formula	symmetry	method	bulk modulus under hydrostatic pressure [GPa]
α-Ga2O3	R-3c	r2SCAN, under hydrostatic pressure	234.1